Simulation summary

We ran DFT-PBEsol on rhombohedral Sr₂Rh₃Al in R-3m (on the lattice of Ca2Rh3Al) and found that its density of states within about 0.2 eV of the Fermi energy is 0.409 states/eV per atom, its ħω_p (directional average) is 4.013 eV, its basal-plane Drude plasma energy ħω_p is 3.974 eV, its ωp ∥ c is 4.090 eV, its mean ρ0 × λ over crystal directions is 16.75 10⁻¹⁶ Ω m² and its ρ0λ within the basal plane is 16.61 10⁻¹⁶ Ω m². We ran r²SCAN+rVV10 on trigonal NaTlPaCl₆ in P-31c and found that its magnitude of the Pa spin magnetic moment with spin-orbit coupling is 0.86 μB and its net spin magnetisation including spin-orbit coupling is 0.93 μB per formula unit. We ran DFT (r2SCAN) on RhIrO4 in Cmmm and found that its Néel temperature is 38 K, its mean-field ordering temperature is 43 K, its Curie–Weiss θ is 13 K, its magnon bandwidth is 78 meV, its maximum magnon velocity is 19 km/s and its spin-wave velocity along the slowest direction is 15 km/s. When Np2SnF11 in Ibam is calculated with r²SCAN+U, the magnitude of the Np spin magnetic moment with spin-orbit coupling is 2.83 μB and the net spin magnetisation including spin-orbit coupling is 6.73 μB per formula unit. When orthorhombic LaPd₂Au₃ in Imm2 is calculated with DFT (r2SCAN), the lanthanum 5d density of states at the Fermi energy per eV per lanthanum atom is 0.22, the lanthanum 4f density of states at the Fermi energy per eV per lanthanum atom is 0.038, the palladium 4d density of states at the Fermi energy per eV per palladium atom is 0.094 and the gold 5d density of states at the Fermi energy per eV per gold atom is 0.030. We ran DFT (r2SCAN) on Ti2Pd3Cu3 in R32 and found that its reflectivity at 450 nm is 51 %, its reflectivity at 550 nm is 47 %, its reflectivity at 633 nm is 57 % and its reflectivity at 650 nm is 58 %. We ran PBEsol+DMFT on monoclinic Zr₂Ti₂C₃ in C2/m (+4.5% shear strain between [001] and [010]) and found that its largest long-lived d-shell local moment in the paramagnetic state is 0.103 μB, its largest instantaneous d-shell magnetic moment is 1.516 μB and its quasiparticle mass renormalisation is 1.069. When Fm-3m NaCl(100) grown on Fd-3m Ge(100) is calculated with r²SCAN+rVV10 with HSE06 band edges, the valence-band edge of NaCl above that of Ge is -4.45 eV and the conduction-band edge of NaCl above that of Ge is 1.57 eV. We ran hybrid DFT (HSE06) on tetragonal Mg₃VRh₄ (110) in P4/mmm (10.8 Å film) and found that its theoretical energy gap is 0.00 eV. When NaFePO4 in Pnma (at 300 K) is calculated with r²SCAN+U, the a-axis phonon thermal conductivity κph is 2.5 W m-1 K-1, the κL,b is 4.4 W m-1 K-1 and the lattice part of the thermal conductivity along c is 3.5 W m-1 K-1. When orthorhombic MnTiVO₄ in Imma is calculated with r²SCAN+U, the mean atomic volume is 11.3 A^3/atom. We ran DFT (r2SCAN) on tetragonal TiAl₂ in I4₁/amd and found that its unscreened plasma energy ħω_pl is 3.4 eV, its vF,rms is 0.47 ×10⁶ m/s, its density of states at the Fermi level for both spins is 0.31 per eV per atom, its λep is 0.17, its λtr is 0.18 and its phonon energy at which the cumulative transport electron-phonon coupling reaches half its total is 28 meV. When Zr4MnCu in P4/mcc is calculated with DFT (r2SCAN), the compression modulus is 99 GPa. We ran DFT-PBEsol on scheelite SrWO₄ (+1.5% uniaxial strain along [110]) and found that its frequency of the lowest Γ-point optical mode (negative values denote imaginary frequencies) is 70.36 cm^-1, its direction-averaged optical dielectric constant is 3.614 and its isotropically averaged refractive index n(λ → ∞) is 1.901. Experiment gives unstrained SrWO4 (I41/a) a refractive index of 1.8719 (at 589 nm, along c). We ran DFT (r2SCAN) on monoclinic Sr₈PdAu₂ in C2/m and found that its Bader volume averaged over Sr sites is 34.2 Å^3, its Bader volume averaged over Pd sites is 62.3 Å^3 and its Bader volume averaged over Au sites is 64.3 Å^3. When tetragonal Fe₂Co₂Al₃Si in P4/mmm (+1% uniaxial strain along [001]) is calculated with DFT-PBEsol, the length of lattice vector a is 2.804 Å, the lattice parameter c is 11.34 Å, the volumetric mass density is 6.302 g/cm^3, the avg. NN distance rNN is 2.402 Å, the d_min(Fe–first shell) is 2.417 Å and the longest Fe bond length in the first coordination shell is 2.459 Å.